Q: What does DFT (PBEsol) give for the lanthanum osmium silicide LaOsSi₃ in I4mm?
A: The unit-cell volume is 179.5 Å³ and the number of formula units Z is 2.

Task: estimate the DFT-LDA result for SnGeP2 in I-42d.
Answer: volume of the unit cell 339.1 Å³, number of atoms in the cell 16 and volume per atom 21.20 Å³

Q: What does HSE06+D3 give for ordered Hf₀.₅Zr₀.₂₅Ti₀.₂₅Se₂ in C2/m?
A: The conventional cell volume is 614.5 Å³ and the number of atoms in the cell is 24.

Task: estimate the PET-OMAD-S (machine-learned potential) result for BaSrAsI in R3m.
Answer: conventional cell volume (hexagonal axes, Z = 3) 449.3 Å³ and volume per atom 37.44 Å³

Task: estimate the DFT (PBEsol) result for Ag₂AsK₂PRb₂ in Pm.
Answer: unit cell volume 236.8 Å³ and number of formula units Z 1

Task: estimate the DFT (r2SCAN) result for LuCu6Se8 in Fm-3m.
Answer: volume of the unit cell (Z = 4) 1566 Å³ and volume per atom 26.10 Å³

Task: estimate the DFT (r2SCAN) result for Hf₂VNi₉ intermetallic in P4/mmm.
Answer: unit cell volume 145.0 Å³ and number of atoms in the cell 12

Task: estimate the DFT (r2SCAN) result for Ag4Si2TeSe5 in Cm.
Answer: volume of the unit cell 616.7 Å³ and number of atoms in the cell 24